Simulation summary

crystal; space group; theory; spin magnetization [T]
ZnCuRh₂; P4/mmm; r²SCAN + SOC; 0.21
Co5Ni2Pt; Pmmn; r²SCAN + SOC; 1.43